DFT results

At the DFT (r2SCAN) level, Sr2Au3Ga2 (Cmcm, #63) shows an atomic volume of 23 Å³ per atom. According to DFT (r2SCAN), La3Ni4In2 (C2/m, #12) has an atomic volume of 21 Å³ per atom. According to DFT (r2SCAN), ScGa2AlN4 (P-42m, #111) (ε_biax = -1.6% in the (100) plane) has an atomic volume of 12 Å³ per atom. At the DFT (r2SCAN) level, Ba2MgS2I2 (I4/mmm, #139) shows an atomic volume of 32 Å³ per atom.